compound, symmetry, method, atomic volume [Å3/atom]
NaTe, C2/m, vdW-DF-cx, 30.5
BaMg5Au2, #71, r²SCAN, 24.6